Calculated properties

1. Fe₄Co₆Pd₅Pt in P1̄, triclinic: EAM (force field) volume of the conventional unit cell (16 atoms) 202.6 Å³
2. cubic perovskite cesium cadmium fluoride in Pm3̄m, cubic: PET-MAD-S 1.6 (machine-learned potential) volume of the conventional unit cell (5 atoms) 89.48 Å³
3. Mo₅NiP₂ in Ima2, orthorhombic: r2SCAN+rVV10 volume of the conventional unit cell 438.7 Å³, number of atoms in the cell 32, volume per atom 13.71 Å³
4. paramontroseite vanadium dioxide: GGA-PBE volume of the conventional unit cell 130.8 Å³, number of formula units Z 4
5. BiZnO3 in R3: r²SCAN volume of the conventional unit cell (hexagonal axes) 380.4 Å³, number of atoms in the cell 30, volume per atom 12.68 Å³
6. Zr₂MoN₃ in P3̄m1, trigonal: PET-MAD-S 1.6 (machine-learned potential) volume of the conventional unit cell (Z = 1) 68.73 Å³
7. NaCl-type tin monoselenide: GGA-PBE volume of the conventional unit cell (8 atoms) 221.6 Å³
8. Nd2CuO4-type La₂PdO₄: r²SCAN volume of the conventional unit cell 209.2 Å³, number of atoms in the cell 14
9. tungsten disulphide in P6₃/mmc, hexagonal: PBE+D3(BJ) volume of the conventional unit cell (6 atoms) 104.5 Å³, volume per atom 17.41 Å³
10. BaTiS₄ in C2/c, monoclinic: r²SCAN volume of the conventional unit cell 670.8 Å³, number of formula units Z 4
11. CaPbTeO6 in P312: MACE-MPA-0 (machine-learned potential) volume of the conventional unit cell 131.7 Å³, number of atoms in the cell 9
12. cobalt antimonate in P4₂/mnm, tetragonal: PBE+U volume of the conventional unit cell (Z = 2) 210.4 Å³
13. Al₃B₃P₄As₂ in P3m1, trigonal: r²SCAN volume of the conventional unit cell 200.8 Å³, number of formula units Z 1
14. Cs₂InAs in Amm2, orthorhombic: optB88-vdW volume of the conventional unit cell (8 atoms) 344.4 Å³
15. LuAlF₆ in Fm3̄m, cubic: PBE0 volume of the conventional unit cell 489.9 Å³, number of atoms in the cell 32
16. TiTaMoCo in F4̄3m, cubic: EAM (force field) volume of the conventional unit cell 250.1 Å³, number of formula units Z 4
17. Mn₄Al₃Si₅ in P4mm, tetragonal: GGA-PBEsol volume of the conventional unit cell 141.1 Å³, number of atoms in the cell 12
18. Co3Ni3Cd2N2 in Pmmm: PET-OMat-S (machine-learned potential) volume of the conventional unit cell 114.6 Å³, number of atoms in the cell 10
19. CaY2Ga6 in P6/mmm: r²SCAN volume of the conventional unit cell (9 atoms) 192.5 Å³, volume per atom 21.39 Å³
20. Mn₅GeBr₁₂ in C2/m, monoclinic: r2SCAN+U+rVV10 volume of the conventional unit cell 983.2 Å³, number of atoms in the cell 36
21. Ba₂MgN₆Si₆O₆ in R3̄, rhombohedral: SevenNet-l3i5 (machine-learned potential) volume of the conventional unit cell (hexagonal axes) 912.8 Å³, number of formula units Z 3
22. CoFe in Amm2, orthorhombic: GGA-PBE volume of the conventional unit cell (Z = 6) 136.9 Å³, volume per atom 11.41 Å³
23. CsPuSnCl₆ in P312, trigonal: r2SCAN+U volume of the conventional unit cell (Z = 1) 350.8 Å³
24. HfNi2Si3 in I4/mmm: r²SCAN volume of the conventional unit cell (24 atoms) 329.3 Å³
25. Ti₂Ag₃ in P4/nmm, tetragonal: SevenNet-0 (machine-learned potential) volume of the conventional unit cell 176.3 Å³, number of atoms in the cell 10
26. YTiGe in P4/nmm, tetragonal: optB88-vdW volume of the conventional unit cell 126.7 Å³, number of atoms in the cell 6
27. YGe₂ in C2/m, monoclinic: GGA-PBEsol volume of the conventional unit cell 252.8 Å³, number of formula units Z 4, volume per atom 21.07 Å³
28. RbAu₃Si in R3m, rhombohedral: HSE volume of the conventional unit cell (hexagonal axes) 355.5 Å³, number of formula units Z 3
29. Cs₂PdF₆ in Fm3̄m, cubic: r²SCAN volume of the conventional unit cell 730.8 Å³, number of formula units Z 4
30. ScRuNiAl in F-43m: r²SCAN volume of the conventional unit cell 225.8 Å³, number of atoms in the cell 16, volume per atom 14.12 Å³
31. InAlN₂ in R3m, rhombohedral: GGA-PBEsol volume of the conventional unit cell (hexagonal axes) 154.8 Å³, number of formula units Z 3
32. TaWN₂ in Pmm2, orthorhombic: RPBE volume of the conventional unit cell 42.96 Å³, number of formula units Z 1, volume per atom 10.74 Å³